Simulation summary

formula  symmetry  theory  energy width ΔE of the hyperbolic window [eV]  mean imaginary dielectric constant ε₂ due to interband transitions at wavelengths of 800 to 2500 nm
Al3GePt4Y2  P-4m2  r2SCAN meta-GGA  0.00  46
Al2LaRh  Cmcm  r2SCAN meta-GGA  0.00  32
Al16Pd9Sr2  Immm  r2SCAN meta-GGA  0.00  41
GaMg3Pt2Y3  P-62m  r2SCAN meta-GGA  0.00  37
La3Pt  Pnma  r2SCAN meta-GGA  0.00  55
CaPt2Zr  P4/mmm  r2SCAN meta-GGA  0.00  30
GaRuSr  P4/nmm  r2SCAN meta-GGA  0.00  9.4
Ca2Ir3PtSn4  P-4m2  r2SCAN meta-GGA  0.00  46
CaHfNi2  P4/mmm  r2SCAN meta-GGA  0.00  34
PdPtRh2  P4mm  r2SCAN meta-GGA  0.00  92
Ba8Pd3Au2  Cmmm  r2SCAN meta-GGA  0.00  24
AlMg2Ni2  Immm  r2SCAN meta-GGA  0.00  23
La3Pt2Zn9  Immm  r2SCAN meta-GGA  0.00  52
Y3Cu4Si2  C2/m  r2SCAN meta-GGA  0.00  39
SbSe2Y3  P-3m1  r²SCAN+rVV10  0.00  13
In2Pt3RhY2  P3m1  r2SCAN meta-GGA  0.00  43
La2Sn3  P4/mbm  r2SCAN meta-GGA  0.00  37
HfIn4Mg3  I4/mmm  r2SCAN meta-GGA  0.00  55
GaGe2Pt7  I4/mmm  r2SCAN meta-GGA  0.00  44
AlB2-type Al2Th  -  r2SCAN meta-GGA  0.00  41
AlRbSi  P4/nmm  r2SCAN meta-GGA  0.32  3.2
LaAu4Ge2  P42/mnm  r2SCAN meta-GGA  0.00  36
Al4IrNi2Ru  R-3m  r2SCAN meta-GGA  0.00  24
Mg2PdZn5  I4/mmm  r2SCAN meta-GGA  0.00  49
Mg4Sr3Y  P4/mmm  r2SCAN meta-GGA  0.00  24
Ca5Mg2  R-3m  r2SCAN meta-GGA  0.00  27
Mg4RhPd2Au  R-3m  r2SCAN meta-GGA  0.00  20
As3SSc6Se2  C2/m  r2SCAN meta-GGA  0.00  2.9
In  Cmcm  r2SCAN meta-GGA  0.00  52
Ga3In3Sn  P6_3/m  r2SCAN meta-GGA  0.00  91
As2Ni9Ti  P4/mmm  r2SCAN meta-GGA  0.00  49
RhPtIn2  P4/mmm  r2SCAN meta-GGA  0.00  22